K$_2$SrZnSb$_2$ (R-3m, No. 166), element: Sr | a learned potential, harmonic, on a structure that the potential relaxed and DFT didn't | MLIP ratio of the top to the bottom of the first phonon gap (1 if gapless) 1.08 | zero-point energy from a machine-learned potential 19.0 meV/atom | harmonic lattice entropy at 298 K from ML force field phonons 279.0 J/(mol K) | MLIP-predicted mean strontium phonon frequency 82 cm-1 | MLIP-predicted per-axis RMS thermal displacement of Sr atoms at 298 K 0.145 angstrom
Hf$_2$PdH$_2$ (I4/mmm, No. 139), element: H | PET-MAD, harmonic (on a structure that the potential relaxed and DFT didn't) | MLIP ratio of the top to the bottom of the first phonon gap (1 if gapless) 6 | zero-point energy from a machine-learned potential 88.7 meV/atom | harmonic lattice entropy at 298 K from ML force field phonons 133.5 J/(mol K) | lattice specific heat C$_v$ at 298 K (harmonic phonons, ML potential) 82.0 J/(mol K) | MLIP-predicted mean hydrogen phonon frequency 1032 cm-1
LiBeN (P2$_1$/c, No. 14) | a learned potential, harmonic, on a structure that the potential relaxed and DFT didn't | MLIP ratio of the top to the bottom of the first phonon gap (1 if gapless) 1.01 | zero-point energy from a machine-learned potential 102.8 meV/atom | harmonic lattice entropy at 298 K from ML force field phonons 29.4 J/(mol K)
NaCa$_4$B$_3$O$_9$ (Pm, No. 6) | a learned potential, harmonic, on a structure that the potential relaxed and DFT didn't | MLIP ratio of the top to the bottom of the first phonon gap (1 if gapless) 1.26 | zero-point energy from a machine-learned potential 88.0 meV/atom | harmonic lattice entropy at 298 K from ML force field phonons 303 J/(mol K)
Hf9Ge5Te7 (P3m1) | PET-MAD, harmonic (on a structure that the potential relaxed and DFT didn't) | MLIP ratio of the top to the bottom of the first phonon gap (1 if gapless) 1.14 | zero-point energy from a machine-learned potential 23.9 meV/atom | harmonic lattice entropy at 298 K from ML force field phonons 850 J/(mol K) | lattice specific heat C$_v$ at 298 K (harmonic phonons, ML potential) 504 J/(mol K)
Co3Ni2Zn (P4/mmm) | PET-OMat, harmonic, on a structure that the potential relaxed and DFT didn't | MLIP ratio of the top to the bottom of the first phonon gap (1 if gapless) 1 | zero-point energy from a machine-learned potential 34.5 meV/atom | harmonic lattice entropy at 298 K from ML force field phonons 177.6 J/(mol K)
TiSiAs (P4/nmm, No. 129) | a learned potential, harmonic, on a structure that the potential relaxed and DFT didn't | MLIP ratio of the top to the bottom of the first phonon gap (1 if gapless) 1 | zero-point energy from a machine-learned potential 44.3 meV/atom | harmonic lattice entropy at 298 K from ML force field phonons 74.7 J/(mol K)
LiSrAlAs2 (I-4m2, tetragonal), element: Sr | a learned potential, harmonic, on a structure that the potential relaxed and DFT didn't | MLIP ratio of the top to the bottom of the first phonon gap (1 if gapless) 1.4 | zero-point energy from a machine-learned potential 39.4 meV/atom | harmonic lattice entropy at 298 K from ML force field phonons 154.0 J/(mol K) | MLIP-predicted mean strontium phonon frequency 90 cm-1 | MLIP-predicted per-axis RMS thermal displacement of Sr atoms at 298 K 0.117 angstrom
BaReO3Cl3 (Pmn21) | a learned potential, harmonic, on a structure that the potential relaxed and DFT didn't | MLIP ratio of the top to the bottom of the first phonon gap (1 if gapless) 1.16 | zero-point energy from a machine-learned potential 51.4 meV/atom | harmonic lattice entropy at 298 K from ML force field phonons 244.8 J/(mol K)
Ca$_3$B$_3$AsH$_{12}$ (P-43m, No. 215) | a learned potential, harmonic, on a structure that the potential relaxed and DFT didn't | MLIP ratio of the top to the bottom of the first phonon gap (1 if gapless) 1.04 | zero-point energy from a machine-learned potential 180.3 meV/atom | harmonic lattice entropy at 298 K from ML force field phonons 251 J/(mol K)
Li$_2$ZnO$_2$ (Cm, No. 8) | a learned potential, harmonic, on a structure that the potential relaxed and DFT didn't | MLIP ratio of the top to the bottom of the first phonon gap (1 if gapless) 1 | zero-point energy from a machine-learned potential 72.7 meV/atom | harmonic lattice entropy at 298 K from ML force field phonons 80.5 J/(mol K)
KNa$_5$Al$_2$F$_{12}$ (R3, No. 146) | a learned potential, harmonic, on a structure that the potential relaxed and DFT didn't | MLIP ratio of the top to the bottom of the first phonon gap (1 if gapless) 1.04 | zero-point energy from a machine-learned potential 53.1 meV/atom | harmonic lattice entropy at 298 K from ML force field phonons 482 J/(mol K)
Cs2Se (Fm-3m) | a learned potential, harmonic, on a structure that the potential relaxed and DFT didn't | MLIP ratio of the top to the bottom of the first phonon gap (1 if gapless) 1.22 | zero-point energy from a machine-learned potential 12.5 meV/atom | harmonic lattice entropy at 298 K from ML force field phonons 166.8 J/(mol K)
Na$_2$BeF$_4$ (C2/c, No. 15) | a learned potential, harmonic, on a structure that the potential relaxed and DFT didn't | MLIP ratio of the top to the bottom of the first phonon gap (1 if gapless) 1.11 | zero-point energy from a machine-learned potential 61.2 meV/atom | harmonic lattice entropy at 298 K from ML force field phonons 163.8 J/(mol K)
LiSrVO$_4$ (I-4, No. 82) | PET-MAD, harmonic (on a structure that the potential relaxed and DFT didn't) | MLIP ratio of the top to the bottom of the first phonon gap (1 if gapless) 1.12 | zero-point energy from a machine-learned potential 71.0 meV/atom | harmonic lattice entropy at 298 K from ML force field phonons 140.0 J/(mol K) | lattice specific heat C$_v$ at 298 K (harmonic phonons, ML potential) 129.5 J/(mol K)
Li3PdHF2 (R3m) | a learned potential, harmonic, on a structure that the potential relaxed and DFT didn't | MLIP ratio of the top to the bottom of the first phonon gap (1 if gapless) 1.06 | zero-point energy from a machine-learned potential 70.2 meV/atom | harmonic lattice entropy at 298 K from ML force field phonons 137.2 J/(mol K)
K$_4$Te$_3$ (R-3m, No. 166) | a learned potential, harmonic, on a structure that the potential relaxed and DFT didn't | MLIP ratio of the top to the bottom of the first phonon gap (1 if gapless) 1 | zero-point energy from a machine-learned potential 17.3 meV/atom | harmonic lattice entropy at 298 K from ML force field phonons 332.5 J/(mol K)
BaRu$_2$Sb$_2$ (I4/mmm, No. 139), element: Sb | a learned potential, harmonic, on a structure that the potential relaxed and DFT didn't | MLIP ratio of the top to the bottom of the first phonon gap (1 if gapless) 1 | zero-point energy from a machine-learned potential 27.3 meV/atom | harmonic lattice entropy at 298 K from ML force field phonons 186.5 J/(mol K) | MLIP-predicted mean antimony phonon frequency 153 cm-1 | MLIP-predicted per-axis RMS thermal displacement of Sb atoms at 298 K 0.080 angstrom
TiAl3-type Pd3Tl (I4/mmm) | a learned potential, harmonic, on a structure that the potential relaxed and DFT didn't | MLIP ratio of the top to the bottom of the first phonon gap (1 if gapless) 1 | zero-point energy from a machine-learned potential 23.5 meV/atom | harmonic lattice entropy at 298 K from ML force field phonons 158.0 J/(mol K)
BaMg$_2$P$_2$ (P-3m1, No. 164), element: Ba | a learned potential, harmonic, on a structure that the potential relaxed and DFT didn't | MLIP ratio of the top to the bottom of the first phonon gap (1 if gapless) 1 | zero-point energy from a machine-learned potential 39.0 meV/atom | harmonic lattice entropy at 298 K from ML force field phonons 143.0 J/(mol K) | MLIP-predicted mean barium phonon frequency 92 cm-1 | MLIP-predicted per-axis RMS thermal displacement of Ba atoms at 298 K 0.090 angstrom
N$_2$S$_3$Cl$_2$ (P2$_1$, No. 4) | a learned potential, harmonic, on a structure that the potential relaxed and DFT didn't | MLIP ratio of the top to the bottom of the first phonon gap (1 if gapless) 1.11 | zero-point energy from a machine-learned potential 63.0 meV/atom | harmonic lattice entropy at 298 K from ML force field phonons 196.0 J/(mol K)